DFT results

Ca2CoRh4B4 (space group Fmmm) was studied in r²SCAN, where its distance to the convex hull equals 36 meV/atom, its cohesive energy per atom equals 5.64 eV atom⁻¹, its electronic density of states at the Fermi level N(EF) equals 0.35 per eV per atom, its unenhanced Sommerfeld coefficient γ equals 9.0 mJ/(mol K²) and its ρ equals 6.93 g/cm3.

Within r²SCAN, MgTa3S6 (space group P6322) is found to have a distance to the convex hull of 0.0 meV/atom, a cohesive energy per atom of 5.71 eV atom⁻¹, an electronic density of states at the Fermi level N(EF) of 0.30 per eV per atom, an unenhanced Sommerfeld coefficient γ of 7.1 mJ/(mol K²), a ρ of 6.73 g/cm3 and a heat of formation with spin-orbit effects included of -1.374 eV atom⁻¹.

Within r²SCAN, Sm-type holmium (Ho) is found to have a distance to the convex hull of 0.0 meV/atom, an electronic density of states at the Fermi level N(EF) of 0.73 per eV per atom, an unenhanced Sommerfeld coefficient γ of 1.72 mJ/(mol K²), a ρ of 8.73 g/cm3 and a net magnetisation without the 4f contribution of 0.00 μB per formula unit. Measurements on Ho (P63/mmc) find a Sommerfeld coefficient of 2.1 mJ/(mol K²). Measurements on Ho (hcp, P63/mmc) find a density of 8.8 g/cm³.

Ag2SbTeS4 (space group C2/c) was studied in r²SCAN, where its distance to the convex hull equals 116 meV/atom, its cohesive energy per atom equals 2.85 eV atom⁻¹, its electronic density of states at the Fermi level N(EF) equals 0.37 per eV per atom, its unenhanced Sommerfeld coefficient γ equals 7.04 mJ/(mol K²), its ρ equals 5.65 g/cm3 and its heat of formation with spin-orbit effects included equals -0.044 eV atom⁻¹.

Within r²SCAN, AcTl4LiO8 (space group #160) is found to have a distance to the convex hull of 91 meV/atom, a cohesive energy per atom of 3.93 eV atom⁻¹, an electronic density of states at the Fermi level N(EF) of 0.06 per eV per atom, an unenhanced Sommerfeld coefficient γ of 2.0 mJ/(mol K²), a ρ of 8.91 g/cm3 and a heat of formation with spin-orbit effects included of -1.325 eV atom⁻¹.

Within r²SCAN, ScAgP2O7 (space group #14) is found to have a vibrational contribution to the entropy at 50 K of 25 J/(mol K), a vibrational contribution to the entropy at 100 K of 67 J/(mol K), a vibrational contribution to the entropy at 200 K of 146 J/(mol K), a vibrational contribution to the entropy at 298 K of 211 J/(mol K), a vibrational contribution to the entropy at 600 K of 360 J/(mol K) and a vibrational contribution to the entropy at 1000 K of 487 J/(mol K).

Within r²SCAN, Hf3Zr3ZnBi2 (space group P-62m) is found to have a distance to the convex hull of 0.0 meV/atom, a cohesive energy per atom of 5.06 eV atom⁻¹, an electronic density of states at the Fermi level N(EF) of 0.45 per eV per atom, an unenhanced Sommerfeld coefficient γ of 9.63 mJ/(mol K²), a ρ of 10.71 g/cm3 and a heat of formation with spin-orbit effects included of -0.351 eV atom⁻¹.

Within r²SCAN, AuHf4C2N (space group #166) is found to have a distance to the convex hull of 37 meV/atom, a cohesive energy per atom of 7.29 eV atom⁻¹, an electronic density of states at the Fermi level N(EF) of 0.38 per eV per atom, an unenhanced Sommerfeld coefficient γ of 7.28 mJ/(mol K²), a ρ of 13.87 g/cm3 and a heat of formation with spin-orbit effects included of -1.184 eV atom⁻¹.

LiTi4S8 (space group C2/m) was studied in r²SCAN, where its distance to the convex hull equals 0.0 meV/atom, its cohesive energy per atom equals 4.94 eV atom⁻¹, its electronic density of states at the Fermi level N(EF) equals 0.41 per eV per atom, its unenhanced Sommerfeld coefficient γ equals 12.7 mJ/(mol K²) and its ρ equals 3.01 g/cm3.

Within r²SCAN, Ni12IrGe3 (space group P4/mmm) is found to have a distance to the convex hull of 35 meV/atom, a cohesive energy per atom of 4.81 eV atom⁻¹, an electronic density of states at the Fermi level N(EF) of 0.81 per eV per atom, an unenhanced Sommerfeld coefficient γ of 30.7 mJ/(mol K²), a ρ of 10.33 g/cm3 and a heat of formation with spin-orbit effects included of -0.154 eV atom⁻¹.

Within PBEsol+DMFT, ScFe (space group Pm-3m) is found to have a γ of 11.388 mJ/(mol K²).

Within r²SCAN, Au4Pd5V (space group #123) is found to have a distance to the convex hull of 30 meV/atom, a cohesive energy per atom of 4.04 eV atom⁻¹, an electronic density of states at the Fermi level N(EF) of 0.62 per eV per atom, an unenhanced Sommerfeld coefficient γ of 14.6 mJ/(mol K²), a ρ of 14.39 g/cm3 and a heat of formation with spin-orbit effects included of -0.159 eV atom⁻¹.